Computed values

With r²SCAN+rVV10, we obtain for tetragonal KBaNpS4 (#107) a density of states effective mass for electrons of 8.5 m_e, an electron effective density of states (Nc) at room temperature of 6.2e+20 per cm³, an energy of the next same-spin conduction band above the lowest conduction band of 0.05 eV, a valence-band hole effective mass of 4.1 m_e, a density-of-states mass m_d* for holes of 5.2 m_e and a hole effective density of states (Nv) at room temperature of 3e+20 per cm³.
Calculations on monoclinic RbUPuO6 (#12) with DFT (r2SCAN) yield a density of states effective mass for electrons of 13 m_e, an electron effective density of states (Nc) at room temperature of 1.2e+21 per cm³, an energy of the next same-spin conduction band above the lowest conduction band of 0.00 eV, an energy distance to the bottom of the conduction band of opposite spin of 0.32 eV, a valence-band hole effective mass of 5.7 m_e and a density-of-states mass m_d* for holes of 4.9 m_e.
Calculations on monoclinic RbFeS2 (#15) with r²SCAN+rVV10 yield a density of states effective mass for electrons of 5.3 m_e, an electron effective density of states (Nc) at room temperature of 3.1e+20 per cm³, an energy of the next same-spin conduction band above the lowest conduction band of 0.05 eV, a valence-band hole effective mass of 1.3 m_e, a density-of-states mass m_d* for holes of 2.1 m_e and a hole effective density of states (Nv) at room temperature of 7.6e+19 per cm³.
With r²SCAN+rVV10, we obtain for C9H12ClCuN5O6 (P-1) a density of states effective mass for electrons of 3.6 m_e, an electron effective density of states (Nc) at room temperature of 1.7e+20 per cm³, an energy of the next same-spin conduction band above the lowest conduction band of 0.03 eV, an energy distance to the bottom of the conduction band of opposite spin of 0.09 eV, a density-of-states mass m_d* for holes of 16 m_e and a hole effective density of states (Nv) at room temperature of 1.6e+21 per cm³.
Calculations on Pb(SCN)2 (C2/c) with r²SCAN+rVV10 yield a density of states effective mass for electrons of 1.9 m_e, an electron effective density of states (Nc) at room temperature of 6.4e+19 per cm³, an energy separation to the next conduction band of 0.41 eV, a valence-band hole effective mass of 0.75 m_e, a density-of-states mass m_d* for holes of 1.8 m_e and a hole effective density of states (Nv) at room temperature of 6.1e+19 per cm³.
With DFT (r2SCAN), we obtain for orthorhombic BiMg2VO6 (#62) a density of states effective mass for electrons of 4.5 m_e, an electron effective density of states (Nc) at room temperature of 2.4e+20 per cm³, an energy separation to the next conduction band of 0.00 eV, a valence-band hole effective mass of 4.2 m_e, a density-of-states mass m_d* for holes of 9.3 m_e and a hole effective density of states (Nv) at room temperature of 7.1e+20 per cm³.
With r²SCAN+U, we obtain for Ba3Fe2O6 (I4/mmm) a density of states effective mass for electrons of 1.2 m_e, an electron effective density of states (Nc) at room temperature of 3.1e+19 per cm³, an energy of the next same-spin conduction band above the lowest conduction band of 0.57 eV, a valence-band hole effective mass of 1.4 m_e, a density-of-states mass m_d* for holes of 6.6 m_e and a hole effective density of states (Nv) at room temperature of 4.3e+20 per cm³.
Calculations on triclinic C4H7N5O (#2) with r²SCAN+rVV10 yield a density of states effective mass for electrons of 2.4 m_e, an electron effective density of states (Nc) at room temperature of 9.3e+19 per cm³, an energy separation to the next conduction band of 0.31 eV, a valence-band hole effective mass of 3.8 m_e, a density-of-states mass m_d* for holes of 4.3 m_e and a hole effective density of states (Nv) at room temperature of 2.2e+20 per cm³.
With DFT (r2SCAN), we obtain for tetragonal PbCdF4 (#123) a density of states effective mass for electrons of 0.49 m_e, an electron effective density of states (Nc) at room temperature of 8.6e+18 per cm³, an energy separation to the next conduction band of 3.53 eV, a valence-band hole effective mass of 2.6 m_e, a density-of-states mass m_d* for holes of 4.4 m_e and a hole effective density of states (Nv) at room temperature of 2.3e+20 per cm³.
Calculations on Na2CoSe2 (Ibam) with DFT (r2SCAN) yield a density of states effective mass for electrons of 19 m_e, an electron effective density of states (Nc) at room temperature of 2.1e+21 per cm³, an energy of the next same-spin conduction band above the lowest conduction band of 0.00 eV, a valence-band hole effective mass of 1.8 m_e, a density-of-states mass m_d* for holes of 4.1 m_e and a hole effective density of states (Nv) at room temperature of 2.1e+20 per cm³.
With r²SCAN+rVV10, we obtain for triclinic C15H12N6OPbS2 (#2) a density of states effective mass for electrons of 4.5 m_e, an electron effective density of states (Nc) at room temperature of 2.4e+20 per cm³, an energy separation to the next conduction band of 0.12 eV, a valence-band hole effective mass of 12 m_e, a density-of-states mass m_d* for holes of 9.9 m_e and a hole effective density of states (Nv) at room temperature of 7.8e+20 per cm³.
Calculations on orthorhombic SrV3O9 (#20) with DFT (r2SCAN) yield a density of states effective mass for electrons of 3.5 m_e, an electron effective density of states (Nc) at room temperature of 1.6e+20 per cm³, an energy of the next same-spin conduction band above the lowest conduction band of 0.00 eV, an energy distance to the bottom of the conduction band of opposite spin of 2.53 eV, a valence-band hole effective mass of 4.5 m_e and a density-of-states mass m_d* for holes of 4.6 m_e.
With r²SCAN+U, we obtain for TmNiO3 perovskite (#14) a density of states effective mass for electrons of 3.3 m_e, an electron effective density of states (Nc) at room temperature of 1.5e+20 per cm³, an energy of the next same-spin conduction band above the lowest conduction band of 0.00 eV, an energy distance to the bottom of the conduction band of opposite spin of 1.28 eV, a valence-band hole effective mass of 0.78 m_e and a density-of-states mass m_d* for holes of 0.97 m_e.
Calculations on rhombohedral CaBi2PdO6 (#146) with DFT (r2SCAN) yield a density of states effective mass for electrons of 2.4 m_e, an electron effective density of states (Nc) at room temperature of 9.2e+19 per cm³, an energy separation to the next conduction band of 0.45 eV, a valence-band hole effective mass of 2.2 m_e, a density-of-states mass m_d* for holes of 2.1 m_e and a hole effective density of states (Nv) at room temperature of 7.5e+19 per cm³.
Calculations on orthorhombic KCuThS3 (#63) with DFT (r2SCAN) yield a density of states effective mass for electrons of 1.2 m_e, an electron effective density of states (Nc) at room temperature of 3.1e+19 per cm³, an energy separation to the next conduction band of 0.20 eV, a valence-band hole effective mass of 2.1 m_e, a density-of-states mass m_d* for holes of 3.6 m_e and a hole effective density of states (Nv) at room temperature of 1.7e+20 per cm³.
With DFT (r2SCAN), we obtain for LiMgPdF6 (P42nm) a density of states effective mass for electrons of 7.2 m_e, an electron effective density of states (Nc) at room temperature of 4.8e+20 per cm³, an energy of the next same-spin conduction band above the lowest conduction band of 0.00 eV, an energy distance to the bottom of the conduction band of opposite spin of 0.56 eV, a density-of-states mass m_d* for holes of 25 m_e and a hole effective density of states (Nv) at room temperature of 3.2e+21 per cm³.
Calculations on rhombohedral KTl2UI6 (#146) with r²SCAN+U yield a density of states effective mass for electrons of 3.2 m_e, an electron effective density of states (Nc) at room temperature of 1.4e+20 per cm³, an energy of the next same-spin conduction band above the lowest conduction band of 0.00 eV, an energy distance to the bottom of the conduction band of opposite spin of 0.39 eV, a density-of-states mass m_d* for holes of 10 m_e and a hole effective density of states (Nv) at room temperature of 8.1e+20 per cm³.
With DFT (r2SCAN), we obtain for triclinic MgZr(PO4)2·4H2O (#2) a density of states effective mass for electrons of 3.2 m_e, an electron effective density of states (Nc) at room temperature of 1.4e+20 per cm³, an energy separation to the next conduction band of 0.13 eV, a valence-band hole effective mass of 8.7 m_e, a density-of-states mass m_d* for holes of 13 m_e and a hole effective density of states (Nv) at room temperature of 1.1e+21 per cm³.
Calculations on Rb2TbErTe4 (P2/m) with r²SCAN+rVV10 yield a density of states effective mass for electrons of 1.1 m_e, an electron effective density of states (Nc) at room temperature of 3e+19 per cm³, an energy separation to the next conduction band of 0.01 eV, a valence-band hole effective mass of 0.51 m_e, a density-of-states mass m_d* for holes of 1.0 m_e and a hole effective density of states (Nv) at room temperature of 2.7e+19 per cm³.
With DFT (r2SCAN), we obtain for BaMg2(PO4)2 (R-3) a density of states effective mass for electrons of 0.44 m_e, an electron effective density of states (Nc) at room temperature of 7.4e+18 per cm³, an energy separation to the next conduction band of 1.37 eV, a valence-band hole effective mass of 3.7 m_e, a density-of-states mass m_d* for holes of 6.4 m_e and a hole effective density of states (Nv) at room temperature of 4e+20 per cm³.
With r²SCAN+rVV10, we obtain for monoclinic Cs3La2PuSe6 (#12) a density of states effective mass for electrons of 13 m_e, an electron effective density of states (Nc) at room temperature of 1.2e+21 per cm³, an energy of the next same-spin conduction band above the lowest conduction band of 0.00 eV, an energy distance to the bottom of the conduction band of opposite spin of 0.50 eV, a density-of-states mass m_d* for holes of 16 m_e and a hole effective density of states (Nv) at room temperature of 1.6e+21 per cm³.
Calculations on cubic AlTi4Te8 (#216) with r²SCAN+rVV10 yield a density of states effective mass for electrons of 0.85 m_e, an electron effective density of states (Nc) at room temperature of 2e+19 per cm³, an energy of the next same-spin conduction band above the lowest conduction band of 0.16 eV, a valence-band hole effective mass of 10 m_e, a density-of-states mass m_d* for holes of 15 m_e and a hole effective density of states (Nv) at room temperature of 1.5e+21 per cm³.
With DFT (r2SCAN), we obtain for orthorhombic Sr2LaGaO5 (#69) a density of states effective mass for electrons of 2.5 m_e, an electron effective density of states (Nc) at room temperature of 9.7e+19 per cm³, an energy separation to the next conduction band of 0.66 eV, a valence-band hole effective mass of 1.1 m_e, a density-of-states mass m_d* for holes of 2.2 m_e and a hole effective density of states (Nv) at room temperature of 8.3e+19 per cm³.
With r²SCAN+rVV10, we obtain for triclinic C16H21AlClN (#2) a density of states effective mass for electrons of 4.6 m_e, an electron effective density of states (Nc) at room temperature of 2.5e+20 per cm³, an energy separation to the next conduction band of 0.01 eV, a valence-band hole effective mass of 6.2 m_e, a density-of-states mass m_d* for holes of 4.6 m_e and a hole effective density of states (Nv) at room temperature of 2.5e+20 per cm³.
With DFT (r2SCAN), we obtain for Li3Sc3SiS8 (R-3m) a density of states effective mass for electrons of 0.55 m_e, an electron effective density of states (Nc) at room temperature of 1e+19 per cm³, an energy separation to the next conduction band of 1.07 eV, a valence-band hole effective mass of 0.70 m_e, a density-of-states mass m_d* for holes of 2.2 m_e and a hole effective density of states (Nv) at room temperature of 8.4e+19 per cm³.
With r²SCAN+rVV10, we obtain for B2 BaSe a density of states effective mass for electrons of 0.83 m_e, an electron effective density of states (Nc) at room temperature of 1.9e+19 per cm³, an energy separation to the next conduction band of 0.00 eV, a valence-band hole effective mass of 0.43 m_e, a density-of-states mass m_d* for holes of 1.2 m_e and a hole effective density of states (Nv) at room temperature of 3.4e+19 per cm³.
Calculations on monoclinic Cd4SiS6 (#9) with DFT (r2SCAN) yield a density of states effective mass for electrons of 0.23 m_e, an electron effective density of states (Nc) at room temperature of 2.7e+18 per cm³, an energy separation to the next conduction band of 1.29 eV, a valence-band hole effective mass of 1.6 m_e, a density-of-states mass m_d* for holes of 1.9 m_e and a hole effective density of states (Nv) at room temperature of 6.4e+19 per cm³.
With DFT (r2SCAN), we obtain for rhombohedral Li7US6 (#146) a density of states effective mass for electrons of 16 m_e, an electron effective density of states (Nc) at room temperature of 1.6e+21 per cm³, an energy of the next same-spin conduction band above the lowest conduction band of 0.02 eV, a density-of-states mass m_d* for holes of 27 m_e, a hole effective density of states (Nv) at room temperature of 3.6e+21 per cm³ and an energy separation to the next valence band of the same spin of 0.60 eV.
Calculations on CsTlCdCl6 (P312) with r²SCAN+rVV10 yield a density of states effective mass for electrons of 1.3 m_e, an electron effective density of states (Nc) at room temperature of 3.8e+19 per cm³, an energy separation to the next conduction band of 2.42 eV, a valence-band hole effective mass of 10 m_e, a density-of-states mass m_d* for holes of 19 m_e and a hole effective density of states (Nv) at room temperature of 2.1e+21 per cm³.
With r²SCAN+rVV10, we obtain for monoclinic C6H10Cl2Cu2N2O2 (#15) a density of states effective mass for electrons of 5.5 m_e, an electron effective density of states (Nc) at room temperature of 3.3e+20 per cm³, an energy separation to the next conduction band of 0.00 eV, a valence-band hole effective mass of 5.3 m_e, a density-of-states mass m_d* for holes of 9.4 m_e and a hole effective density of states (Nv) at room temperature of 7.3e+20 per cm³.
With DFT (r2SCAN), we obtain for triclinic NH4Ge3O4(BO4) (#2) a density of states effective mass for electrons of 0.50 m_e, an electron effective density of states (Nc) at room temperature of 8.8e+18 per cm³, an energy separation to the next conduction band of 1.94 eV, a valence-band hole effective mass of 24 m_e, a density-of-states mass m_d* for holes of 16 m_e and a hole effective density of states (Nv) at room temperature of 1.6e+21 per cm³.
With DFT (r2SCAN), we obtain for hexagonal Dy3CoAlS7 (#173) a density of states effective mass for electrons of 4.2 m_e, an electron effective density of states (Nc) at room temperature of 2.2e+20 per cm³, an energy of the next same-spin conduction band above the lowest conduction band of 0.49 eV, a valence-band hole effective mass of 4.8 m_e, a density-of-states mass m_d* for holes of 4.5 m_e and a hole effective density of states (Nv) at room temperature of 2.4e+20 per cm³.